{"formula": "Sc3Zr2Al", "sg": "Cmmm", "xc": "r2SCAN", "energy above the ground-state hull [meV/atom]": 53, "atomisation energy per atom [eV/atom]": 4.66, "electronic DOS g(EF) [per eV per atom]": 0.78, "band-structure Sommerfeld coefficient γ_band [mJ/(mol K²)]": 10.98, "mass density [g/cm^3]": 4.26}
{"formula": "ReGa4", "sg": "Im-3m", "xc": "r2SCAN", "energy above the ground-state hull [meV/atom]": 0.0, "atomisation energy per atom [eV/atom]": 3.92, "electronic DOS g(EF) [per eV per atom]": 0.36, "band-structure Sommerfeld coefficient γ_band [mJ/(mol K²)]": 4.25, "mass density [g/cm^3]": 8.12, "SOC-corrected formation energy [eV/atom]": -0.130}
{"formula": "bcc elemental chromium (Cr)", "xc": "r2SCAN", "energy above the ground-state hull [meV/atom]": 0.0, "atomisation energy per atom [eV/atom]": 3.49, "electronic DOS g(EF) [per eV per atom]": 0.10, "band-structure Sommerfeld coefficient γ_band [mJ/(mol K²)]": 0.24, "mass density [g/cm^3]": 6.65, "measured": "cohesive energy = 4.1 eV per atom (0 K), Sommerfeld coefficient = 1.4 mJ/(mol K²) (bcc), density = 7.19 g/cm³ (bcc, 293 K)"}
{"formula": "BaCuGa3", "sg": "I4mm", "xc": "r2SCAN", "energy above the ground-state hull [meV/atom]": 46, "atomisation energy per atom [eV/atom]": 3.28, "electronic DOS g(EF) [per eV per atom]": 0.40, "band-structure Sommerfeld coefficient γ_band [mJ/(mol K²)]": 4.65, "mass density [g/cm^3]": 6.40}